Calculated properties

r²SCAN run on Sr₂Au₃Zn₄Bi in P4̄m2 finished: size of the Bi NMR quadrupolar coupling C_Q = 561 MHz, Bi NQR frequency ν_NQR (highest line) = 93.5 MHz
r²SCAN run on Ag₅SF₄ in I4/m finished: EFG V_zz (S) = -4.70 ×10²¹ V/m², η of the EFG at S = 0.00, size of the S NMR quadrupolar coupling C_Q = 7.88 MHz, S NQR frequency ν_NQR (highest line) = 3.94 MHz, EFG V_zz (F) = 2.83 ×10²¹ V/m², η of the EFG at F = 0.98